{"formula": "CaF2", "sg": "Fm-3m", "case": "V_F–La_Ca", "xc": "PBE0", "remark": "La_Ca–v_F(+2) is lower with its parts further apart", "(2+/1+) double donor level above the valence band [eV]": 7.06}
{"formula": "ordered In0.25Al0.75N", "sg": "Cmmm", "case": "Sc_In defect, 1 of 4 replaced", "xc": "PBEsol", "energy of substitution [eV]": -5.01}
{"formula": "BaAl2GeO6", "sg": "R-3", "xc": "HSE06", "calculated E_g^dir [eV]": 5.945, "harmonic average of the effective mass of holes over crystal directions [m₀]": 1.748}
{"formula": "ZrSnO4", "sg": "C2/c", "xc": "r2SCAN shifted to the HSE06 gap", "long-wavelength limit of the optical refractive index n_∞": 2.08, "electronic contribution to the dielectric constant": 4.31, "index of refraction at 589 nm": 2.12, "long-wavelength Δn": 0.082, "birefringence at 589 nm": 0.088, "V_d": 38}
{"formula": "CdGeN2", "sg": "Pna21", "xc": "r2SCAN + SOC", "900 K conductivity-to-relaxation-time ratio (undoped) [×10¹⁸ per Ω m s]": 0.0020}
{"formula": "ordered CaIn0.5Ga0.5", "sg": "Fm-3m", "xc": "r2SCAN", "average QTAIM atomic volume of Ca [Å^3]": 15.2, "average QTAIM atomic volume of In [Å^3]": 39.7, "average QTAIM atomic volume of Ga [Å^3]": 35.4}
{"formula": "LaYZn2As2O2", "sg": "P4mm", "xc": "r2SCAN", "energy above the convex hull [meV atom⁻¹]": 10, "cohesive energy (E_coh) [eV per atom]": 4.85, "volumetric mass density [g/cc]": 6.19}
{"formula": "C7H17Br2MnNO4", "sg": "P21", "xc": "r2SCAN+rVV10", "energy above the convex hull [meV atom⁻¹]": 119, "cohesive energy (E_coh) [eV per atom]": 4.16, "volumetric mass density [g/cc]": 2.11}